Simulation summary

Formula & Symmetry & System & Theory & Remark & Result \\
\hline
Y$_2$Pd$_2$Al & No. 15 & - & r²SCAN & - & aluminum electric field gradient (V$_{zz}$) -1.16 ×10²¹ V/m²; η$_Q$(Al) 0.37; absolute value of the nuclear quadrupole coupling constant of aluminum 4.12 MHz; highest Al NQR frequency 1.20 MHz \\
K$_3$Ca$_2$HfO$_6$ & No. 12 & - & r²SCAN & - & Fermi-level DOS including spin-orbit effects 0.72 per eV per atom; E$_{coh}$ (SOC) 5.07 eV per atom \\
AcHgH$_2$F$_8$ & No. 2 & - & r²SCAN & - & abs(m$_{spin}$) on Hg (SOC) 0.30 μ_B \\
MnRhCuGa & No. 216 & - & r²SCAN & - & g(E$_F$) 0.39 per eV per atom \\
defect chalcopyrite CdAl2Te4 & I-4 & Te on Cd's site, in the growth that favours it most & r²SCAN+rVV10 with HSE06 band edges & further charges may be stable & energy of defect formation with the Fermi level at the gap centre 1.25 eV \\
Ta$_3$Ni & No. 123 & - & MACE-MPA-0 (machine-learned potential) & - & cell volume per atom 16.4 Å3/atom \\
2D heterostructure In2Se3-tet/SiH & - & - & r²SCAN+rVV10 with HSE06 band edges & - & conduction band offset E$_c$(In$_2$Se$_3$-tet) − E$_c$(SiH) -1.357 eV \\
wolframite InNbO$_4$ & - & In$_\text{i}$ defect & r²SCAN with HSE06 band edges & further charges may be stable & (3+/+) level relative to the valence band maximum 3.81 eV; (3+/+) level's depth below the conduction band minimum 0.99 eV \\
NdPdGe$_2$ & No. 63 & - & r²SCAN & - & plasma frequency ω$_p$ 4.54 eV; root mean square (RMS) electron velocity on the Fermi surface 6.99 ×10⁵ m/s; interconnect figure of merit ρλ 17.5 ×10⁻¹⁶ Ω m²; min. plasma freq. 3.32 eV; ω$_p$,max 5.14 eV; resistivity × MFP along the best axis 14.2 ×10⁻¹⁶ Ω m² \\
Si2N2O & Cmc21 & F on O's site next to a vacancy of Si & PBE0 & the host may rearrange around F_O–v_Si(+1); the host may rearrange around F_O–v_Si(0) & (+/0) level relative to the valence band maximum 2.87 eV \\
CuIn3 & P21/m & (110) surface, 3.5 Å film & HSE06 & - & theoretical electronic band gap 0.00 eV \\
cubic Li$_2$S(110) deposited on orthorhombic CsPbBr$_3$(010), lattice match 2 & - & - & r²SCAN+rVV10 & - & work of separation (WoS) 0.654 J/m^2; shortest nearest-neighbour distance across the interface 2.46 Å; interface dipole -0.667 eV \\
Bi2(O2)F6 & P21/c & - & r²SCAN shifted to the HSE06 gap & - & n (λ = 589 nm, E at 42° to a) 1.67; refractive index along the b axis at 589 nm 1.69; n at 589 nm along the indicatrix axis 47° from the crystallographic c axis 1.77 \\
Li$_4$PaSe$_4$ & No. 12 & - & r²SCAN & - & shortest Li–Se distance 2.55 Å; shortest Pa–Se distance 2.85 Å \\
γ-Zn$_3$(PO$_4$)$_2$ & - & - & r²SCAN & - & static dielectric constant κ 10.1 \\
AgCdAlS$_3$ & No. 8 & - & PBEsol & - & conduction-band effective mass 0.17 m₀ \\